## Bi3In3Se8 in R-3m
r2SCAN+rVV10 results
shear modulus: 8.8 GPa
modulus of elasticity: 24.9 GPa
Poisson ratio: 0.42
volumetric mass density: 6.35 g/cm³
bulk modulus of elasticity: 51.1 GPa
elastic anisotropy (universal index): 0.47

## Co<sub>2</sub>MnGe in P4/mmm, tetragonal
r2SCAN results
shear modulus: 104 GPa
modulus of elasticity: 267 GPa
Poisson ratio: 0.29
volumetric mass density: 8.79 g/cm³
bulk modulus of elasticity: 208 GPa
elastic anisotropy (universal index): 0.81

## La<sub>2</sub>Au<sub>4</sub>Zn<sub>3</sub>Al in P-4m2, tetragonal
r2SCAN results
shear modulus: 13.8 GPa
modulus of elasticity: 39.6 GPa
Poisson ratio: 0.43
volumetric mass density: 10.3 g/cm³
bulk modulus of elasticity: 96.8 GPa
elastic anisotropy (universal index): 7.5

## WC-type ZrS in P-6m2, hexagonal
r2SCAN results
shear modulus: 92.4 GPa
modulus of elasticity: 229 GPa
Poisson ratio: 0.24
volumetric mass density: 5.72 g/cm³
bulk modulus of elasticity: 146 GPa
elastic anisotropy (universal index): 0.55

## Mn<sub>3</sub>FeCo<sub>4</sub> in P4/mmm, tetragonal
r2SCAN results
shear modulus: 117 GPa
modulus of elasticity: 296 GPa

## Cu2HgSnTe3Se in Cm
r2SCAN+rVV10 results
shear modulus: 20.3 GPa
modulus of elasticity: 54.0 GPa
Poisson ratio: 0.33
volumetric mass density: 6.66 g/cm³
bulk modulus of elasticity: 54.3 GPa
elastic anisotropy (universal index): 0.86

## Sr<sub>6</sub>CuBi<sub>2</sub> in P-62m, hexagonal
r2SCAN+rVV10 results
shear modulus: 17.0 GPa
modulus of elasticity: 42.2 GPa
Poisson ratio: 0.24
volumetric mass density: 4.98 g/cm³
bulk modulus of elasticity: 27.0 GPa
elastic anisotropy (universal index): 0.07

## CsH<sub>2</sub>F<sub>3</sub> in P2<sub>1</sub>2<sub>1</sub>2<sub>1</sub>, orthorhombic
r2SCAN results
shear modulus: 3.9 GPa
modulus of elasticity: 10.4 GPa
Poisson ratio: 0.34
volumetric mass density: 3.35 g/cm³
bulk modulus of elasticity: 8.2 GPa
elastic anisotropy (universal index): 1.4

## Y<sub>4</sub>Ga<sub>2</sub>O<sub>9</sub> in P2<sub>1</sub>/c, monoclinic
r2SCAN results
shear modulus: 65.7 GPa
modulus of elasticity: 167 GPa
Poisson ratio: 0.27
volumetric mass density: 5.09 g/cm³
bulk modulus of elasticity: 123 GPa
elastic anisotropy (universal index): 0.05

## α-NdB<sub>3</sub>O<sub>6</sub>
PBEsol results
shear modulus: 56 GPa
modulus of elasticity: 147 GPa

## Ca<sub>2</sub>PtCu<sub>3</sub>Ga<sub>4</sub> in P-4m2, tetragonal
r2SCAN results
shear modulus: 33.0 GPa
modulus of elasticity: 87.7 GPa
Poisson ratio: 0.33
volumetric mass density: 7.01 g/cm³
bulk modulus of elasticity: 84.4 GPa
elastic anisotropy (universal index): 0.25

## MgRhGa in I4mm, tetragonal
r2SCAN results
shear modulus: 52.8 GPa
modulus of elasticity: 135 GPa
Poisson ratio: 0.28
volumetric mass density: 7.13 g/cm³
bulk modulus of elasticity: 96.2 GPa
elastic anisotropy (universal index): 1.6

## SrReH<sub>9</sub> in P6<sub>3</sub>/mmc, hexagonal
r2SCAN results
shear modulus: 20.7 GPa
modulus of elasticity: 52.9 GPa
Poisson ratio: 0.27
volumetric mass density: 4.70 g/cm³
bulk modulus of elasticity: 38.5 GPa
elastic anisotropy (universal index): 0.23

## TiCrC<sub>2</sub> in R-3m, rhombohedral
PBEsol results
shear modulus: 213 GPa
modulus of elasticity: 520 GPa

## ordered Sr<sub>0.5</sub>Ca<sub>0.5</sub>Ir<sub>2</sub> in F-43m, cubic
r2SCAN results
shear modulus: 63.1 GPa
modulus of elasticity: 168 GPa
Poisson ratio: 0.33
volumetric mass density: 13.5 g/cm³
bulk modulus of elasticity: 169 GPa
elastic anisotropy (universal index): 0.14

## beta-P<sub>4</sub>S<sub>5</sub>
r2SCAN+D4 results
shear modulus: 8 GPa
modulus of elasticity: 20 GPa